{"compound": "CdAs2", "space_group": "I4122, no. 98", "system": "1.5 GPa", "method": "PBEsol", "atomic volume [Å³ per atom]": 23.9}
{"compound": "PbZn19Sn2S19", "space_group": "P3m1, no. 156", "method": "r²SCAN", "atomic volume [Å³ per atom]": 20.5}
{"compound": "Y2SI2", "space_group": "P-3m1", "method": "LDA", "atomic volume [Å³ per atom]": 27.8}
{"compound": "NaHfSe2", "space_group": "P-3m1", "method": "r²SCAN", "atomic volume [Å³ per atom]": 22.3}